Computed values

AM05 run on Ta (space group Fm-3m) finished: DOS within ~0.2 eV of EF = 1.208 states/eV per atom, average vF = 5.711 10⁵ m/s
r2SCAN meta-GGA run on MgZr₂Rh₃ (space group P4/mmm), lattice fixed to that of MgTi₂Rh₃ finished: DOS within ~0.2 eV of EF = 0.593 states/eV per atom, direction-averaged ωp = 4.423 eV, in-plane Drude plasma frequency = 4.298 eV, intraband plasma energy for polarisation parallel to the c axis = 4.662 eV, ρ × λ (directional average) = 12.08 10⁻¹⁶ Ω m², ab-plane ρ × λ = 12.62 10⁻¹⁶ Ω m²
DFT (PBEsol) run on ZrIrNiSi₂ (space group I-4m2) finished: DOS within ~0.2 eV of EF = 0.536 states/eV per atom, G_Hill = 95.78 GPa, aggregate Young's modulus Y (VRH) = 248.7 GPa, elastic stiffness constant C11 = 299.2 GPa, elastic stiffness constant C12 = 137.6 GPa, elastic stiffness constant C13 = 157.3 GPa
HSE06 hybrid DFT run on TaCo₂ (space group Fd-3m), uniaxial strain ∥ [111]: -3% finished: DOS within ~0.2 eV of EF = 0.442 states/eV per atom, spin polarization near the Fermi level = 34.70 %, largest single-site spin moment (m_max) = 2.131 μB
rVV10 run on NbBrCl (space group P3m1) finished: DOS within ~0.2 eV of EF = 0.491 states/eV per atom, average vF = 4.874 10⁵ m/s, G_Hill = 15.10 GPa, aggregate Young's modulus Y (VRH) = 40.46 GPa, elastic stiffness constant C11 = 110.9 GPa, elastic stiffness constant C12 = 49.97 GPa
HSE06 hybrid DFT run on SrMg₂PtIn (space group I4mm) finished: DOS within ~0.2 eV of EF = 0.469 states/eV per atom
r2SCAN meta-GGA run on V5Ga (space group Cmmm) finished: DOS within ~0.2 eV of EF = 0.937 states/eV per atom
optPBE-vdW run on La₃Bi₂Se, slab cut parallel to the (10-10) plane, thickness ≈ 12 Å, indices referred to the ordered cell, Mo substituted for the outermost Bi finished: DOS within ~0.2 eV of EF = 0.797 states/eV per atom, spin polarization near the Fermi level = -13.90 %, largest single-site spin moment (m_max) = 0.657 μB
rev-vdW-DF2 run on SnTe₂ (space group P6₃mc), uniaxial strain ∥ [0001]: -3% (remark: doubtful: it relaxed to a cell whose proportions differ from the given one's by over 8%) finished: DOS within ~0.2 eV of EF = 0.590 states/eV per atom, strain energy Es = 3.924 meV atom⁻¹, uniaxial stress (tension positive) = -1.387 GPa
DFT (PBEsol) run on ordered Ta₀.₄Nb₀.₆ (space group I4/mmm) finished: DOS within ~0.2 eV of EF = 1.453 states/eV per atom, G_Hill = 49.26 GPa, aggregate Young's modulus Y (VRH) = 136.2 GPa, elastic stiffness constant C11 = 277.0 GPa, elastic stiffness constant C12 = 150.4 GPa, elastic stiffness constant C13 = 149.9 GPa
r2SCAN meta-GGA run on Fe₂Pd₄CuPt (space group Cmmm), P = 4 GPa finished: DOS within ~0.2 eV of EF = 0.500 states/eV per atom, spin polarization near the Fermi level = -37.34 %, largest single-site spin moment (m_max) = 3.521 μB
DFT-LDA run on Pt₂Pd₈Bi (100) surface (space group C2/m), thickness t = 6.9 Å finished: DOS within ~0.2 eV of EF = 1.390 states/eV per atom
DFT (PBEsol) run on Ta₂Nb₂Ir₅ (space group Immm) finished: DOS within ~0.2 eV of EF = 0.621 states/eV per atom, G_Hill = 113.2 GPa, aggregate Young's modulus Y (VRH) = 300.5 GPa, Poisson's ratio νH in the Hill approximation = 0.328, polycrystalline longitudinal sound velocity = 4.974 km/s, shear sound speed (polycrystalline) = 2.516 km/s
r2SCAN meta-GGA run on Ge₉C (010) surface (space group Cm), thickness t = 3.9 Å finished: DOS within ~0.2 eV of EF = 0.153 states/eV per atom
vdW-DF run on MgLaSi₂ (110) surface (space group I4₁/amd), thickness t = 6.0 Å finished: DOS within ~0.2 eV of EF = 0.513 states/eV per atom
r2SCAN meta-GGA run on FePt₄Pd₄ (space group I4/mmm) finished: DOS within ~0.2 eV of EF = 0.822 states/eV per atom, spin polarization near the Fermi level = -16.89 %, largest single-site spin moment (m_max) = 3.530 μB